Simulation summary

## In$_{5}$Cu$_{2}$Hf$_{4}$ (#10)
r²SCAN results
free-carrier plasma frequency: 2.91 eV
root-mean-square Fermi velocity: 3.44 ×10⁵ m/s
ρ·λ: 21.9 ×10⁻¹⁶ Ω m²
minimum plasma frequency: 2.20 eV
maximum plasma frequency: 3.70 eV
ρλ along the most favorable axis: 14.7 ×10⁻¹⁶ Ω m²

## ZnSrPF (#129)
r²SCAN results
ω$_{LO}$,max: 387 cm⁻¹

## Zn$_{3}$CuRh$_{2}$Hf$_{3}$ (#189)
r²SCAN results
worst-axis ρ$_{0λ}$: 27.7 ×10⁻¹⁶ Ω m²

## ordered ZnSe$_{0.5}$S$_{0.5}$ (#115)
r²SCAN results
Zn 3d orbital occupancy per atom: 10
normalized first moment of the occupied Zn 3d projected density of states about the VBM: -6.33 eV
Se 4p orbital occupancy per atom: 5.2
normalized first moment of the occupied Se 4p projected density of states about the VBM: -2.36 eV
S 3p orbital occupancy per atom: 5.2
normalized first moment of the occupied S 3p projected density of states about the VBM: -2.84 eV

## CdK$_{2}$O$_{2}$ (#139)
PBEsol results
remark: doubtful
reciprocal of the direction-averaged inverse hole effective mass: 2.296 m_e

## CoNi$_{2}$Na$_{2}$O$_{6}$ (#12)
r2SCAN+U results
energy above the hull (EAH): 24 meV atom⁻¹
ρ: 4.61 g cm⁻³

## NaRb$_{4}$Cs$_{3}$Cl$_{8}$ (#166)
r2SCAN+rVV10 results
main component V$_{zz}$ of the EFG tensor at Cs: 4.18 ×10²¹ V/m²
η of the EFG at Cs: 0.64
abs(C$_{Q}$) for Cs: 0.347 MHz
Cs NQR frequency ν$_{NQR}$ (highest line): 0.071 MHz
main component V$_{zz}$ of the EFG tensor at Na: -0.134 ×10²¹ V/m²
η of the EFG at Na: 0.00

## MoV$_{3}$Cs$_{2}$F$_{12}$ (#166)
HSE06 results
calculated band gap in one spin channel: 8.60 eV

## Nb$_{5}$Ta$_{2}$Ti$_{4}$ (#2)
r²SCAN results
electronic density of states at the Fermi level N(E$_{F}$): 1.46 per eV per atom

## Nb$_{6}$Ba$_{3}$Si$_{4}$O$_{26}$ (#189)
r²SCAN results
ρ: 4.55 g cm⁻³

## Pt$_{2}$RuPa (#123)
r²SCAN results
average volume of protactinium atoms by Bader partitioning: 16.8 Å^3
average volume of ruthenium atoms by Bader partitioning: 15.8 Å^3
average volume of platinum atoms by Bader partitioning: 18.0 Å^3

## Fe$_{2}$NpGe$_{2}$ (#12)
r²SCAN results
remark: metallic, and in good metals electrons carry most of the heat
bulk/shear modulus ratio: 1.83
P-wave velocity V$_{P}$: 4.28 km s⁻¹
transverse sound velocity: 2.41 km s⁻¹
mean sound speed: 2.68 km s⁻¹
Θ$_{D}$: 309 K
κ$_{L}$,min: 0.76 W m-1 K-1